K2PtF6 (P-3m1), at 300 K; r2SCAN; percentage ratio of third-order to harmonic forces under classical thermal sampling: 18; percent 4-phonon contribution to τ⁻¹ of heat-carrying phonons: 23; percent of lattice heat conduction due to interband phonon tunneling: 21
La3BeSbS7 (P6_3, No. 173), 300 K; r2SCAN; percentage ratio of third-order to harmonic forces under classical thermal sampling: 19; percent 4-phonon contribution to τ⁻¹ of heat-carrying phonons: 5; percent of lattice heat conduction due to interband phonon tunneling: 18
Gd3MgAlS7 (P6_3, No. 173), 600 K; r2SCAN; percentage ratio of third-order to harmonic forces under classical thermal sampling: 24; percent 4-phonon contribution to τ⁻¹ of heat-carrying phonons: 11; percent of lattice heat conduction due to interband phonon tunneling: 25
K2B12H12 (Fm-3), at 600 K; r2SCAN; percentage ratio of third-order to harmonic forces under classical thermal sampling: 22